First-principles data

W7Tc2Si (P4/mmm), face: (1 1 0), element: Si by r2SCAN -> γ_(110) for the most stable termination 3.06 J/m², electron work function ϕ of the (110) facet in its energetically favoured termination 4.80 eV, fraction of the (110) surface made up of silicon when viewed from the top 10 %